Simulation summary

compound, symmetry, method, result
Cs₂NaFeF₆, "Fm-3m, no. 225", r²SCAN, cell volume 662.0 Å³; number of formula units Z 4
Rh₇Pt₂, "P-31m, no. 162", MACE-MPA-0 (machine-learned potential), conventional cell volume (9 atoms) 129.9 Å³
Ga₆PSb₅, "C2, no. 5", PBE0-1/3, unit cell volume (24 atoms) 646.6 Å³; volume per atom 26.94 Å³
antifluorite Li₂Te, -, GGA-PBE, unit cell volume 276.9 Å³; number of atoms in the cell 12
Ba₂SrMn₂O₈, "R-3m, no. 166", HISS, cell volume V (hexagonal axes) 580.8 Å³; number of formula units Z 3
Al₆Si₅, "R-3c, no. 167", r²SCAN, "unit cell volume (hexagonal axes, 66 atoms) 1270 Å³; volume per atom 19.25 Å³"
ordered In₀.₇₅Ga₀.₂₅Te, "R3m, no. 160", rVV10, conventional cell volume (hexagonal axes) 856.4 Å³; number of atoms in the cell 24
ScCoC2, Amm2, r²SCAN, volume of the conventional unit cell 83.36 Å³; number of atoms in the cell 8; volume per atom 10.42 Å³
Ca₂PtO₄, "Cmmm, no. 65", GGA-PBEsol, unit cell volume (Z = 2) 199.1 Å³; volume per atom 14.22 Å³
Tl₂GeTe₃, "Pnma, no. 62", HSEsol, unit cell volume 1512 Å³; number of formula units Z 8
CsRbSnI2Br4, I-4m2, GGA-PBEsol, unit-cell volume 670.1 Å³; number of formula units Z 2
Zr₂PdZn, "P4/mmm, no. 123", GGA-PBEsol, volume of the conventional unit cell 71.74 Å³; number of atoms in the cell 4
Nb₆AlSn, "Pm-3, no. 200", LAK, volume of the unit cell 150.3 Å³; number of formula units Z 1; volume per atom 18.79 Å³
NiS, "Fm-3m, no. 225", GGA-PBEsol, unit cell volume (Z = 4) 100.8 Å³
AlTiN₂, "R-3m, no. 166", DFT-LDA, "cell volume V (hexagonal axes, Z = 3) 103.4 Å³"
AgCu₇, "P4/mmm, no. 123", HSE12s, unit cell volume 103.5 Å³; number of formula units Z 1; volume per atom 12.94 Å³
orthorhombic CsAgCl₂, -, r2SCAN+rVV10, volume of the unit cell 463.5 Å³; number of atoms in the cell 16; volume per atom 28.97 Å³
PdTl₂Br₆, "Fm-3m, no. 225", GGA-PBEsol, unit cell volume 1029 Å³; number of formula units Z 4
Bi10Te3, R-3m, rev-vdW-DF2, volume of the unit cell (hexagonal axes) 1378 Å³; number of formula units Z 3
Fe₅Pt, "Cmmm, no. 65", r²SCAN, cell volume V 150.5 Å³; number of formula units Z 2
BaPd₂Ga₂, "C2/c, no. 15", r²SCAN, unit cell volume (20 atoms) 449.6 Å³; volume per atom 22.48 Å³
CrTi₂O₆, "C2/m, no. 12", r2SCAN+U+rVV10, unit cell volume (18 atoms) 189.2 Å³
ordered Rb₀.₄Na₀.₆I, "C2/m, no. 12", r2SCAN+rVV10, unit-cell volume (20 atoms) 791.2 Å³
LaLuMn₂Al₆, "Fm-3m, no. 225", r²SCAN, cell volume (Z = 4) 750.5 Å³